Computed values

formula  space group  case  method  result
monoclinic BiAtBr4  C2/c  -  r²SCAN+rVV10  first-neighbor distance r(At–Br) 2.79 Å; first-neighbor distance r(Bi–Br) 2.82 Å
trigonal CaAl12Si4O27  P-3  -  r²SCAN shifted to the HSE06 gap  photon energy at which the direct absorption coefficient reaches 1 μm⁻¹ 7.73 eV; calculated absorption threshold measured from the band-gap energy 0.22 eV; photon energy at which the direct absorption coefficient reaches 10 μm⁻¹ 8.75 eV; linear absorption coefficient (direct transitions, 589 nm) 0.00 per μm; ideal solar cell efficiency for a 0.5 μm thick absorber with direct absorption only 0.0 %
orthorhombic Ca3Ni2O7  Cmc21  -  r²SCAN  calculated direct gap Eg^dir 0.11 eV
orthorhombic ordered Ba0.25Sr0.75O2  Fmmm  -1% uniaxial strain along [001]  r²SCAN  E_strain 1.066 meV per atom; uniaxial tensile stress (negative in compression) -1.935 GPa
B6NP5  Pmm2  +3% biaxial strain in the (001) plane  GFN1-xTB (tight binding)  mean atomic volume 11.3 A^3/atom
trigonal In4NAs3  P3m1  +2% uniaxial strain along [0001]  SevenNet-l3i5 (machine-learned potential)  mean atomic volume 26.0 A^3/atom
Ag3AsO3  R3c  -0.75% biaxial strain in the (0001) plane  r²SCAN  a 8.009 Å; c-axis lattice parameter 10.65 Å; crystal density 7.518 g/cc; average nearest-neighbor distance ⟨dNN⟩ 1.979 Å; minimum distance from Ag to its nearest neighbors 2.270 Å; d_max from Ag to its first coordination shell 2.517 Å
trigonal LaSnSbO6  P312  -  r²SCAN  temperature derivative of the energy gap at room temperature -1.15 meV/K; zero-point motion correction to the bandgap -607 meV; total bandgap shift (zero-point + thermal) at room temperature -812 meV; band gap shift ΔEg at room temperature relative to 0 K -205 meV; average electronic contribution to the dielectric constant 3.70
monoclinic NdZnB5O10  P21/c  -  r²SCAN  EFG tensor eigenvalue Vzz for Zn 5.77 ×10²¹ V/m²; zinc electric field gradient (EFG) asymmetry parameter 0.30; unsigned quadrupole coupling constant (QCC) of Zn 17.0 MHz; highest pure quadrupole resonance frequency of zinc 5.02 MHz
tetragonal WNi2Ir  I-4m2  -  r²SCAN  average Bader charge of W 1.06 e; average Bader charge of Ni -0.08 e; average Bader charge of Ir -0.90 e
orthorhombic Zn2(TeO3)Br2  Pccn  -  r²SCAN+rVV10  b-axis hole mass mh,b 4.0 m₀; hole mass along the a-axis 8.8 m₀; mh* (∥ c) 20 m₀
trigonal TlPbNpCl6  P-31c  -  r²SCAN+rVV10  energy above the convex hull 90 meV per atom; cohesive energy 3.83 eV per atom; crystal density 4.75 g/cc; formation enthalpy with spin-orbit coupling -1.716 eV per atom
monoclinic Sr2CaMg2  P21/m  -  r²SCAN  cohesive energy 1.82 eV per atom; crystal density 2.21 g/cc
tetragonal Nb5B2HSe(001) surface  I4/mcm  -  r²SCAN  vacuum work function 4.04 eV
monoclinic AgH4Te  C2/m  -  HSE06  calculated direct gap Eg^dir 1.23 eV; calculated band gap with SOC 0.76 eV; calculated min. direct gap (incl. SOC) 1.15 eV
triclinic AgTiO3  P-1  -  r²SCAN  first-neighbor distance r(Ti–O) 1.79 Å; first-neighbor distance r(Ag–O) 2.01 Å